{"formula": "amorphous Fe₆₇P₁₈Si₁₀Ni₅ alloy", "xc": "r2SCAN", "remark": "a learned potential made the glass", "vibrational entropy at 300 K [k_B per atom]": 3.31, "zero-point energy [meV/atom]": 41.9}
{"formula": "amorphous Fe₆₇P₁₈Si₁₀B₅ alloy", "xc": "r2SCAN", "remark": "a learned potential made the glass", "vibrational entropy at 300 K [k_B per atom]": 3.19, "zero-point energy [meV/atom]": 44.3}
{"formula": "a-Si₀.₅₇Ba₀.₃₃Al₀.₁OxNy (N/(N+O) = 0.16)", "xc": "r2SCAN+rVV10", "remark": "a learned potential made the glass", "vibrational entropy at 300 K [k_B per atom]": 2.24, "zero-point energy [meV/atom]": 87.2}
{"formula": "a-Te₄₈Ge₃₁Se₂₁", "xc": "r2SCAN+rVV10", "remark": "a learned potential made the glass", "vibrational entropy at 300 K [k_B per atom]": 5.41, "zero-point energy [meV/atom]": 22.8}
{"formula": "amorphous Co50Fe21Ta17Nb12", "xc": "r2SCAN", "remark": "a learned potential made the glass", "vibrational entropy at 300 K [k_B per atom]": 3.93, "zero-point energy [meV/atom]": 32.7}
{"formula": "amorphous Si61Zr21Ge18 oxide", "xc": "r2SCAN+rVV10", "remark": "a learned potential made the glass", "vibrational entropy at 300 K [k_B per atom]": 1.97, "zero-point energy [meV/atom]": 92.2}
{"formula": "amorphous Fe₀.₈Co₀.₁B₀.₁ alloy", "xc": "r2SCAN", "remark": "a learned potential made the glass", "vibrational entropy at 300 K [k_B per atom]": 3.27, "zero-point energy [meV/atom]": 42.5}
{"formula": "a-HfO₂-La₂O₃-Al₂O₃-Ta₂O₅ (22.6 mol% La₂O₃, 18.2 mol% Al₂O₃ and 5.1 mol% Ta₂O₅, balance HfO₂)", "xc": "r2SCAN+rVV10", "remark": "a learned potential made the glass", "vibrational entropy at 300 K [k_B per atom]": 2.49, "zero-point energy [meV/atom]": 67.9}
{"formula": "a-Si (ρ = 2.332 g/cm³)", "xc": "r2SCAN+rVV10", "remark": "a learned potential made the glass", "vibrational entropy at 300 K [k_B per atom]": 2.48, "zero-point energy [meV/atom]": 58.9}
{"formula": "amorphous Fe₆₆B₂₆Ga₈ alloy", "xc": "r2SCAN", "remark": "a learned potential made the glass", "vibrational entropy at 300 K [k_B per atom]": 2.89, "zero-point energy [meV/atom]": 52.3}
{"formula": "amorphous Si23As18Se41Te18", "xc": "r2SCAN+rVV10", "remark": "a learned potential made the glass", "vibrational entropy at 300 K [k_B per atom]": 4.57, "zero-point energy [meV/atom]": 33.8}
{"formula": "amorphous Ta85La15 oxide", "xc": "r2SCAN+rVV10", "remark": "a learned potential made the glass", "vibrational entropy at 300 K [k_B per atom]": 2.57, "zero-point energy [meV/atom]": 69.4}